Simulation summary

Formula	Symmetry	Method	Magnetic moment [Bohr magnetons per atom]
cubic CrRh$_{3}$	Pm$\bar{3}$m, No. 221	SCAN	0.46
tetragonal Ti$_{2}$Cu$_{3}$	P4/nmm, No. 129	LDA	0.04
triclinic PaPuV$_{2}$O$_{8}$	P1, No. 1	r2SCAN+U	0.58
C8H5FeNO2S	P21/m	r2SCAN+rVV10	0.00
antiperovskite Mn$_{3}$RhN	Pm$\bar{3}$m, No. 221	r2SCAN	0.00
monoclinic Rb$_{5}$Cr$_{2}$S$_{6}$	C2/c, No. 15	r2SCAN+rVV10	0.38
orthorhombic HfSn$_{3}$O$_{8}$	Pmmm, No. 47	r2SCAN	0.00
orthorhombic SrCePd$_{2}$Sn$_{4}$	Amm2, No. 38	r2SCAN	0.00